DFT results

- tetragonal FeSnAl (space group I4mm, #107): DFT-LDA (remark: other calculations of this phase find no net moment) magnetic moment 0.95 μB per formula unit